According to first-order quasi-harmonic phonons in HSE06+D3 (with r2SCAN's k-mesh correction), Ga1 Rb1 Te2 [I4̄2d] has a proportion of the positive thermal expansion contribution cancelled by negative-Grüneisen phonons at 300 K in HSE06 of 0.00 %.